First-principles data

At the r2SCAN with HSE06 band edges level, Sb on Ge's site in Li2SrGeS4 [I-42m] shows a transition level above valence band (+1/0) of 2.13 eV, a transition level below conduction band (+1/0) of 1.11 eV, a transition level above valence band (0/-1) of 2.53 eV and a transition level below conduction band (0/-1) of 0.71 eV.

At the r2SCAN with HSE06 band edges level, O vacancy in Zn2WO4 [C2/c] (site 8f at 0.15 0.29 0.68) shows a transition level above valence band (+2/+1) of 0.44 eV, a transition level below conduction band (+2/+1) of 1.43 eV, a transition level above valence band (+1/0) of 0.74 eV, a transition level below conduction band (+1/0) of 1.13 eV, a transition level above valence band (0/-1) of 1.07 eV and a transition level below conduction band (0/-1) of 0.80 eV.

According to r2SCAN with HSE06 band edges, an iron substitutional on hafnium (FeHf) in hafnium disulphide [No. 227] (remark: further charges may be stable) has a transition level above valence band (+3/+1) of 0.10 eV, a transition level below conduction band (+3/+1) of 1.33 eV, a transition level above valence band (+1/0) of 0.44 eV, a transition level below conduction band (+1/0) of 0.99 eV, a transition level above valence band (0/-1) of 0.56 eV and a transition level below conduction band (0/-1) of 0.87 eV.

At the r2SCAN with HSE06 band edges level, a silicon substitutional on gallium (SiGa) in La₂GaN₃ [No. 15] shows a transition level above valence band (+1/0) of 2.62 eV and a transition level below conduction band (+1/0) of 0.01 eV.

At the r2SCAN with HSE06 band edges level, a silicon substitutional on aluminum (SiAl) in Cu₂GaAlSe₄ [No. 121] shows a transition level above valence band (+1/0) of 1.35 eV and a transition level below conduction band (+1/0) of 0.02 eV.

At the hybrid DFT (HSE06) level, antisite copper on the tantalum sublattice (CuTa) in copper tantalum telluride [No. 215] shows a transition level above valence band (0/-1) of 0.57 eV, a transition level below conduction band (0/-1) of 1.14 eV, a transition level above valence band (-1/-2) of 1.10 eV, a transition level below conduction band (-1/-2) of 0.62 eV, a transition level above valence band (-2/-3) of 1.69 eV and a transition level below conduction band (-2/-3) of 0.02 eV.

At the hybrid DFT (HSE06) level, an antimony substitutional on tellurium (SbTe) in scandium(III) telluride [No. 70] (site multiplicity 32, Wyckoff letter h, frac. coords 0.12 0.37 0.54) shows a transition level above valence band (0/-1) of 0.00 eV and a transition level below conduction band (0/-1) of 0.61 eV.

According to hybrid DFT (HSE06), a fluorine self-interstitial (Fᵢ) in SrCuSF [No. 129] (remark: further charges may be stable) has a transition level above valence band (0/-1) of 0.41 eV and a transition level below conduction band (0/-1) of 2.46 eV.

At the DD-RSH-CAM level, antisite tellurium on the cadmium sublattice (TeCd) in CdZn₂Te₃ [No. 9] shows a transition level above valence band (+2/+1) of 0.24 eV, a transition level below conduction band (+2/+1) of 2.21 eV, a transition level above valence band (+1/0) of 0.67 eV, a transition level below conduction band (+1/0) of 1.79 eV, a transition level above valence band (0/-1) of 1.64 eV and a transition level below conduction band (0/-1) of 0.82 eV.

At the hybrid DFT (HSE06) level, the aluminum-fluorine pair (AlZr–FO) in HZO [No. 7] (long-range-ordered alloy) shows a transition level above valence band (+1/0) of 0.65 eV, a transition level below conduction band (+1/0) of 4.93 eV, a transition level above valence band (0/-1) of 5.40 eV, a transition level below conduction band (0/-1) of 0.18 eV, a transition level above valence band (-1/-2) of 5.49 eV and a transition level below conduction band (-1/-2) of 0.09 eV.

At the hybrid DFT (HSE06) level, a nickel substitutional on titanium (NiTi) in CaTi₂O₅ [No. 55] (site multiplicity 4, Wyckoff letter h, frac. coords 0.12 0.64 0.5) (remark: further charges may be stable) shows a transition level above valence band (-2/-3) of 4.18 eV and a transition level below conduction band (-2/-3) of 0.12 eV.

At the hybrid DFT (HSE06) level, Mg vacancy in Mg3ZnO4 [Cmmm] (site 2a at 0 0 0) shows a transition level above valence band (+2/-1) of 0.60 eV, a transition level below conduction band (+2/-1) of 4.68 eV, a transition level above valence band (-1/-2) of 1.01 eV and a transition level below conduction band (-1/-2) of 4.28 eV.

According to hybrid DFT (HSE06), the yttrium-yttrium pair (YCa–YCa) in cubic calcium fluoride (remark: the host may rearrange around Y_Ca–Y_Ca(-1); the host may rearrange around Y_Ca–Y_Ca(-2)) has a transition level above valence band (-1/-2) of 9.41 eV and a transition level below conduction band (-1/-2) of 0.05 eV.

According to hybrid DFT (HSE06), La vacancy in La3AgSiS7 [P63] has a transition level above valence band (-1/-3) of 1.21 eV and a transition level below conduction band (-1/-3) of 1.59 eV.

At the DFT (r2SCAN) level, the phosphorus-vacancy pair (PC–VC) in carbon [No. 227] shows a transition level above valence band (+1/0) of -0.07 eV and a transition level above valence band (0/-1) of 0.66 eV.

At the hybrid DFT (HSE06) level, a chromium substitutional on germanium (CrGe) in Ag₂HgGeS₄ [No. 121] shows a transition level above valence band (0/-1) of 0.99 eV and a transition level below conduction band (0/-1) of 0.24 eV.

At the r2SCAN with HSE06 band edges level, Ta on Rh's site in Sr2RhTaO6 [I4/m] (remark: further charges may be stable) shows a transition level above valence band (+2/+1) of 2.65 eV and a transition level below conduction band (+2/+1) of 0.37 eV.

At the DD-RSH-CAM level, a sulfur monovacancy (VS) in perovskite strontium hafnium sulfide [No. 62] (Wyckoff position 4c at (0.48, 0.25, 0.59)) (remark: further charges may be stable) shows a transition level above valence band (+2/+1) of 2.57 eV, a transition level below conduction band (+2/+1) of 0.02 eV, a transition level above valence band (+1/0) of 2.59 eV and a transition level below conduction band (+1/0) of 0.00 eV.

At the hybrid DFT (HSE06) level, a thulium substitutional on niobium (TmNb) in Nb₂MoO₈ [No. 1] (1a site at (0.37, 0.13, 0.26)) (remark: 4f levels left out) shows a transition level above valence band (+2/+1) of 0.52 eV and a transition level below conduction band (+2/+1) of 2.78 eV.

According to r2SCAN with HSE06 band edges, a magnesium monovacancy (VMg) in Mg₄TiN₄ [No. 2] (atomic position 2i: 0.24, 0.98, 0.09) has a transition level above valence band (-1/-2) of 1.14 eV and a transition level below conduction band (-1/-2) of 1.65 eV.

According to r2SCAN with HSE06 band edges, N on S's site in Sr2ZnS3 [Pnma] (site 4c at 0.01 0.25 0.4) has a transition level above valence band (+3/+2) of 0.27 eV, a transition level below conduction band (+3/+2) of 3.11 eV, a transition level above valence band (0/-1) of 1.32 eV and a transition level below conduction band (0/-1) of 2.06 eV.

According to PBE0, Zr on Al's site in α-Al2O3 [R-3c] has a transition level above valence band (+1/0) of 6.52 eV and a transition level above valence band (0/-1) of 7.77 eV.

According to hybrid DFT (HSE06), a calcium monovacancy (VCa) in Ca₂Zr₃O₈ [No. 12] (remark: further charges may be stable) has a transition level above valence band (+3/-2) of 1.29 eV and a transition level below conduction band (+3/-2) of 4.11 eV.

At the DFT (r2SCAN) level, Nb on Zr's site next to a vacancy of O in monoclinic ZrO2 [P21/c] shows a transition level above valence band (+3/+2) of 2.41 eV, a transition level above valence band (+2/+1) of 2.89 eV, a transition level above valence band (+1/0) of 3.26 eV, a transition level above valence band (0/-1) of 3.83 eV, a transition level above valence band (-1/-2) of 4.28 eV and a transition level above valence band (-2/-3) of 4.41 eV.